CeTaO4 [Cmc21] / r2SCAN meta-GGA / cell volume: 325.4 Å³ / number of atoms in the cell: 24
RePd<sub>2</sub>PtO<sub>6</sub> [Cmmm] / vdW-DF2 / cell volume: 252.5 Å³ / number of atoms in the cell: 20 / volume per atom: 12.62 Å³
ScCo6Ge4Si2 [P6/mmm] / PET-OMat-S (machine-learned potential) / cell volume (13 atoms): 166.7 Å³
PtNiAl<sub>3</sub> [P3m1] / DFT (PBE) / cell volume: 75.73 Å³ / number of atoms in the cell: 5
ordered Al<sub>2</sub>As<sub>0.5</sub>Sb<sub>0.5</sub>Bi [P2/m] / HSE06 hybrid DFT / cell volume (8 atoms): 185.4 Å³ / volume per atom: 23.18 Å³
fcc Ba / DFT (PBEsol) / cell volume: 234.2 Å³ / number of atoms in the cell: 4 / volume per atom: 58.54 Å³
BaCaAs<sub>2</sub> [P-6m2] / HSE06 hybrid DFT / cell volume: 126.0 Å³ / number of formula units Z: 1
PbZrO3 [Amm2] / r2SCAN meta-GGA / cell volume: 146.9 Å³ / number of formula units Z: 2